First-principles data

r2SCAN+U and HSE06 run on MgNiFe4O8 (R3m) finished: maximum longitudinal piezoelectric coefficient e_33* = 0.36 C/m², max. longitudinal piezo coefficient d = 1.9 pC/N, largest shear piezoelectric modulus d = 2.9 pC/N, absolute value of the hydrostatic piezoelectric charge coefficient = 0.3 pC/N, largest longitudinal open-circuit electric field per unit uniaxial stress = 18.9 mV m/N, maximum piezoelectric coupling k² for the thickness mode = 0.4 %
r2SCAN+U and HSE06 run on MnAlW2O8 (Pc, #7) finished: maximum longitudinal piezoelectric coefficient e_33* = 0.73 C/m², max. longitudinal piezo coefficient d = 2.5 pC/N, largest shear piezoelectric modulus d = 4.8 pC/N, absolute value of the hydrostatic piezoelectric charge coefficient = 1.6 pC/N, largest longitudinal open-circuit electric field per unit uniaxial stress = 16.0 mV m/N, maximum piezoelectric coupling k² for the thickness mode = 0.8 %